Simulation summary

Calculations on ErPdBi in F4̄3m, #216 with BEEF-vdW yield a volume of the conventional unit cell of 305.8 Å³, a number of atoms in the cell of 12 and a volume per atom of 25.48 Å³.
With r2SCAN meta-GGA, we obtain for ordered Mg₀.₂₅Zn₀.₇₅WO₄ in C2, #5 a volume of the unit cell (48 atoms) of 528.6 Å³.
With r2SCAN meta-GGA, we obtain for YPdAu₄ in Cmcm, #63 a volume of the unit cell (Z = 4) of 445.4 Å³ and a volume per atom of 18.56 Å³.
Calculations on NaAuBr4·2H2O in Pnma with r2SCAN+rVV10 yield a cell volume V (Z = 4) of 864.0 Å³.
With HSEsol, we obtain for Pb₃TiO₅ in P2₁, #4 a unit cell volume of 316.1 Å³ and a number of atoms in the cell of 18.
With DFT (PBEsol), we obtain for BaRhAsO₆ in P312, #149 a unit-cell volume (9 atoms) of 127.2 Å³.
Calculations on Sn₂ZrO₄ in P4₂/mbc, #135 with r2SCAN meta-GGA yield a unit cell volume of 488.3 Å³ and a number of formula units Z of 4.
With PET-OMAD-S (machine-learned potential), we obtain for rock-salt lithium fluoride a volume of the unit cell of 64.12 Å³, a number of formula units Z of 4 and a volume per atom of 8.015 Å³.
Calculations on LaAc2O4Br in P4/mmm with r2SCAN+rVV10 yield a unit cell volume of 167.0 Å³ and a number of formula units Z of 1.
Calculations on SnHPO₃ (tin(II) phosphite) in P2₁/c, #14 with r2SCAN+rVV10 yield a volume of the conventional unit cell of 338.9 Å³ and a number of formula units Z of 4.
With PET-OMat-S (machine-learned potential), we obtain for Mg₂Hg₄Se₅S in P1, #1 a unit cell volume of 345.3 Å³ and a number of formula units Z of 1.
Calculations on CaYMn₂O₆ in Pmn2₁, #31 with PBE+U yield a cell volume V (Z = 2) of 224.0 Å³ and a volume per atom of 11.20 Å³.
Calculations on V₅Ga₂Ge in I4/mcm, #140 with r2SCAN meta-GGA yield a volume of the conventional unit cell of 451.8 Å³ and a number of formula units Z of 4.
Calculations on Ag₂CuAl in Pmm2, #25 with r2SCAN meta-GGA yield a volume of the unit cell of 121.4 Å³ and a number of formula units Z of 2.
With optPBE-vdW, we obtain for YAgCuSn in F-43m a cell volume (Z = 4) of 326.7 Å³.
With PW91, we obtain for dolomite-type SrB₂SnO₆ in R3̄, #148 a unit cell volume (hexagonal axes, Z = 3) of 369.2 Å³ and a volume per atom of 12.31 Å³.
Calculations on MnGeP2 in I-42d with revPBE+D3 (remark: D3 may have made this false) yield a unit cell volume (Z = 4) of 304.0 Å³.
Calculations on CdHSCl in Pmn2₁, #31 with r2SCAN meta-GGA yield a cell volume V (Z = 2) of 157.7 Å³.
With HSE06 hybrid DFT, we obtain for Ag₂CdSnSTe₃ in P1, #1 a cell volume V of 252.6 Å³, a number of formula units Z of 1 and a volume per atom of 31.58 Å³.
With DFT (PBEsol), we obtain for Rb₂KTaO₈ in I4̄2m, #121 a volume of the conventional unit cell (24 atoms) of 383.6 Å³ and a volume per atom of 15.98 Å³.
Calculations on GaAsO3 in R3m with PBEsol0+SOC yield a conventional cell volume (hexagonal axes) of 181.4 Å³ and a number of atoms in the cell of 15.
With vdW-DF2, we obtain for anglesite (lead(II) sulfate) in Pnma, #62 a unit cell volume (Z = 4) of 344.9 Å³.
With DFT (PBEsol), we obtain for SbGa3Se4TeS in Cm a conventional cell volume (20 atoms) of 538.0 Å³.
Calculations on SrNiO₃ (strontium nickelate) in P6₃mc, #186 with OFR2 yield a conventional cell volume of 118.4 Å³ and a number of atoms in the cell of 10.